{"formula": "Sr₃Ni", "sg": "P6₃22", "xc": "HSE", "cell volume V [Å³]": 332.2, "number of atoms in the cell": 8}